First-principles data

formula & space group & method & D(E_F) [per eV per atom] \\
\hline
Fe3Pt2 & I4/mmm & r²SCAN & 0.55 \\
Sr2MgAu2 & P4/mbm & r²SCAN & 0.54 \\
Fe2Pd8Ag & C2/m & r²SCAN & 0.59 \\
LaMg2Pd4Al & R-3m & r²SCAN & 0.47 \\
BaY2Ni4Ga2 & C2/m & r²SCAN & 0.68 \\
Ni5ZnGa2 & I4/mmm & r²SCAN & 0.52 \\
NiRhCuGe & F-43m & r²SCAN & 0.65 \\
Y2RhAuGa4 & Amm2 & r²SCAN & 0.37 \\